Simulation summary

[r2SCAN+D4] Zr2RhIrBi2 [P-4m2]: total spin moment = 0.00 μB/formula unit